Simulation summary

## FeRhPdZn (space group F-43m)
LDA results
calculated E_g: 0.00 eV